Calculated properties

* Hg2BeTe3 (space group Cmc21), Hg on Te's site, site 4a at 0 0.37 0.84, in the growth that favours it most: r²SCAN+rVV10 with HSE06 band edges (remark: further charges may be stable) formation energy with Fermi level at valence band top (charge +2) 0.82 eV, formation energy with Fermi level at valence band top (charge +1) 1.41 eV, formation energy with Fermi level at valence band top (charge 0) 1.61 eV, formation energy with Fermi level at valence band top (charge -1) 2.57 eV, formation energy with Fermi level at valence band top (charge -2) 3.49 eV
* K5Hf2F13 (space group C2/m, monoclinic): r²SCAN energy above hull 1 meV/atom, cohesive energy 5.06 eV/atom, density 3.94 g/cm³, formation energy with spin-orbit coupling -3.642 eV/atom
* trigonal antimony triiodide, v_Sb center: r²SCAN+rVV10 with HSE06 band edges (remark: further charges may be stable) emission width at 300 K (electron capture at charge -2) 0.47 eV
* ZnMn4O8 (space group R-3m): r²SCAN+U nearest neighbours (Mn–O) 1.91 Å, nearest neighbours (Zn–O) 2.11 Å
* CaTiF6 (space group Fm-3m): r²SCAN energy above hull 0.0 meV/atom, cohesive energy 5.42 eV/atom, density 2.40 g/cm³
* MgIn4Sn (space group C2/c, monoclinic): r²SCAN field gradient Vzz (Mg) -0.42 ×10²¹ V/m², field gradient's asymmetry (Mg) 0.97, quadrupole coupling size (Mg) 2.02 MHz, highest NQR line (Mg) 0.538 MHz, field gradient Vzz (Sn) -9.25 ×10²¹ V/m², field gradient's asymmetry (Sn) 0.43
* thiospinel FeSc2S4: r²SCAN mean Bader charge (Fe) 1.15 e, mean Bader charge (Sc) 1.88 e, mean Bader charge (S) -1.23 e
* molybdenum trioxide (MoO3) (space group P6_3cm, hexagonal): r²SCAN+U formation energy -1.9 eV per atom; vs experimental value: MoO3 (molybdite, Pnma): formation enthalpy -745.2 kJ/mol (298 K)